Computed values

formula & space group & system & theory & remark & result \\
\hline
C$_{6}$H$_{4}$BCl$_{3}$N$_{2}$Se & C2/m, no. 12 & at 3 gigapascals & rVV10 & - & electron effective mass 2.32 electron masses \\
Y$_{2}$NbPt$_{3}$Si$_{4}$ & P$\bar{4}$m2, no. 115 & - & r2SCAN & - & electrons per atom (filled shells, Y 4d) 2.1; band centre from the Fermi level (filled shells, Y 4d) -2.92 eV; electrons per atom (filled shells, Nb 4d) 4.4; band centre from the Fermi level (filled shells, Nb 4d) -2.36 eV; electrons per atom (filled shells, Pt 5d) 8.9; band centre from the Fermi level (filled shells, Pt 5d) -4.61 eV \\
Tl2HgI2Br2 & Ama2 & - & r2SCAN+rVV10 & - & field gradient Vzz (I) 47.1 ×10²¹ V/m²; field gradient's asymmetry (I) 0.26; quadrupole coupling size (I) 784 MHz; highest NQR line (I) 232 MHz \\
akimotoite (MgSiO$_{3}$) & - & V$_{\mathrm{O}}$ & HSE06 & - & transition level above valence band (+2/+1) 3.97 eV; transition level below conduction band (+2/+1) 4.17 eV; transition level above valence band (+1/0) 4.16 eV; transition level below conduction band (+1/0) 3.97 eV; transition level above valence band (0/-1) 7.56 eV; transition level below conduction band (0/-1) 0.58 eV \\
Ge$_{5}$Se$_{2}$Te$_{3}$ & Cm, no. 8 & neutral V$_{\mathrm{Ge}}$ (site 4 of 5), 30-atom supercell, referenced to the pure elements & PET-OMAD-S (machine-learned potential) & - & formation energy 0.26 eV \\
BaFe$_{2}$O$_{4}$ & P6$_{3}$, no. 173 & - & r2SCAN & - & formation energy -2.17 eV per atom \\
LaCrRuO$_{6}$ & P$\bar{1}$, no. 2 & - & r2SCAN+U & - & bulk modulus 150 GPa \\
CaAl$_{9}$Bi$_{2}$Sb$_{7}$Te & R3m, no. 160 & temperature: 300 & r2SCAN & - & lattice thermal conductivity along c at 300 K by the Boltzmann equation in r2SCAN 4.24 W/(m K) \\
HfMnAl$_{5}$ & P4/mmm, no. 123 & - & r2SCAN & - & unscreened plasma energy of free electrons 2.66 eV; least unscreened plasma energy over polarisations 2.32 eV; lowest plasmon 17.02 eV; plasmonic quality −ε1/ε2 at 633 nm 0.09; sunlight absorbed by an opaque piece 41 %; daylight through a 10 nm film 22 % \\
K2Si4O9 & P63/m & electrons & HSE06 + SOC & - & highest power factor over relaxation time (300 K) 2.9 ×10¹⁰ W/(m K² s); highest power factor over relaxation time (600 K) 7.7 ×10¹⁰ W/(m K² s); highest power factor over relaxation time (900 K) 15 ×10¹⁰ W/(m K² s) \\
BaCa$_{2}$Ti$_{2}$H$_{14}$ & I4/mmm, no. 139 & - & r2SCAN & - & rms displacement along one axis at 298 K (Ba) 0.092 Å; rms displacement along one axis at 298 K (Ca) 0.089 Å; rms displacement along one axis at 298 K (Ti) 0.071 Å; rms displacement along one axis at 298 K (H) 0.148 Å \\
IrB$_{2}$ & Pmmn, no. 59 & - & PBEsol & - & formation energy -0.12 eV per atom \\
SrGeO$_{3}$(10$\bar{1}$)/SiO$_{2}$(110) (I$\bar{4}$2d) heterojunction & - & - & r2SCAN+rVV10 with HSE06 band edges & - & valence offset (film less substrate) 1.46 eV; conduction offset (film less substrate) -1.10 eV \\
EuTmCuS$_{3}$ & Cmcm, no. 63 & - & r2SCAN & has imaginary modes & most imaginary phonon frequency -21 cm-1 \\
HfZr$_{2}$Co$_{2}$Pd$_{2}$As$_{4}$ & Pm, no. 6 & - & HSE06 & - & calculated band gap 0.00 eV \\
Co$_{4}$ZnAl$_{5}$ & P4/mmm, no. 123 & - & r2SCAN & - & states at the Fermi level per eV per atom of its element (Co 3d) 0.34; states at the Fermi level per eV per atom of its element (Zn 3d) 0.007; states at the Fermi level per eV per atom of its element (Al 3p) 0.11 \\